{"compound": "MgZn4Te5", "space_group": "I-4m2", "method": "PET-MAD-S 1.6 (machine-learned potential)", "cell volume V (20 atoms) [Å³]": 589.5}
{"compound": "NiPt", "space_group": "R-3m", "method": "EAM (force field)", "unit cell volume (hexagonal axes, 6 atoms) [Å³]": 75.93, "volume per atom [Å³]": 12.66}
{"compound": "diamond-cubic Ge", "space_group": "Fd-3m", "method": "DFT (PBE)", "unit cell volume [Å³]": 191.8, "number of atoms in the cell": 8}
{"compound": "MgPb", "space_group": "Pmma", "method": "EAM (force field)", "remark": "doubtful: it relaxed to a cell whose proportions differ from the given one's by over 8%", "unit cell volume (4 atoms) [Å³]": 102.7}
{"compound": "Bi2Se3", "space_group": "Pnma", "method": "DFT-LDA", "volume of the unit cell [Å³]": 528.9, "number of formula units Z": 4}
{"compound": "RhZrSbSe5", "space_group": "P21/m", "method": "r²SCAN+rVV10", "cell volume [Å³]": 414.7, "number of formula units Z": 2}
{"compound": "Cd3BeSe3Te", "space_group": "P3m1", "method": "PET-OMAD-S (machine-learned potential)", "volume of the conventional unit cell (8 atoms) [Å³]": 212.8}
{"compound": "Na2In2ZrS6", "space_group": "C2/m", "method": "r2SCAN meta-GGA", "conventional cell volume (22 atoms) [Å³]": 499.2}
{"compound": "alpha-quartz SiO2", "method": "DFT (PBEsol)", "volume of the conventional unit cell (Z = 3) [Å³]": 115.4, "volume per atom [Å³]": 12.82}
{"compound": "TaVSbTe6", "space_group": "P-31c", "method": "r²SCAN+rVV10", "conventional cell volume [Å³]": 533.2, "number of atoms in the cell": 18, "volume per atom [Å³]": 29.62}
{"compound": "SrYPb6", "space_group": "Fm-3m", "method": "DFT (PBEsol)", "unit cell volume [Å³]": 922.7, "number of atoms in the cell": 32, "volume per atom [Å³]": 28.83}
{"compound": "cubic BaSnO3", "space_group": "Pm-3m", "method": "PET-OMAD-S (machine-learned potential)", "unit cell volume [Å³]": 70.23, "number of formula units Z": 1}
{"compound": "Ga5H9", "space_group": "I4mm", "method": "rev-vdW-DF2", "remark": "doubtful", "unit cell volume (28 atoms) [Å³]": 459.7}
{"compound": "Mo6RhPb", "space_group": "Pm-3", "method": "r2SCAN meta-GGA", "unit cell volume [Å³]": 129.6, "number of formula units Z": 1}
{"compound": "Zr2VGa3", "space_group": "R-3m", "method": "r2SCAN meta-GGA", "volume of the conventional unit cell (hexagonal axes, Z = 3) [Å³]": 307.8}
{"compound": "FeCoMn4", "space_group": "P21/m", "method": "PET-OMat-S (machine-learned potential)", "volume of the unit cell (Z = 2) [Å³]": 132.7, "volume per atom [Å³]": 11.06}
{"compound": "MoCoGe", "space_group": "Pnma", "method": "r2SCAN meta-GGA", "cell volume (Z = 4) [Å³]": 158.4, "volume per atom [Å³]": 13.20}
{"compound": "Cs3SiTe3", "space_group": "C2/m", "method": "r²SCAN+rVV10", "conventional cell volume [Å³]": 1255, "number of formula units Z": 4}
{"compound": "C12H12AgCuN3O7", "space_group": "P-1", "method": "r²SCAN+rVV10", "unit cell volume (72 atoms) [Å³]": 732.2}
{"compound": "Co3OF5", "space_group": "Cm", "method": "r²SCAN+U", "volume of the unit cell (36 atoms) [Å³]": 405.7, "volume per atom [Å³]": 11.27}
{"compound": "Tl2YGaI6", "space_group": "R3", "method": "r²SCAN+rVV10", "volume of the unit cell (hexagonal axes) [Å³]": 1273, "number of formula units Z": 3}
{"compound": "Ba2MnO4F2·H2O", "space_group": "P-421m", "method": "r²SCAN+U", "volume of the unit cell (24 atoms) [Å³]": 353.3}
{"compound": "Ba3FeNb2O9", "space_group": "P-3m1", "method": "r2SCAN meta-GGA", "volume of the conventional unit cell [Å³]": 205.3, "number of atoms in the cell": 15}
{"compound": "Hf2NbVN4", "space_group": "Cm", "method": "r²SCAN+rVV10", "cell volume V [Å³]": 173.0, "number of atoms in the cell": 16}